Computed values

Sc(IO$_3$)$_3$ (R-3, rhombohedral); r²SCAN+rVV10; total magnetic moment: 0.00 μB/formula unit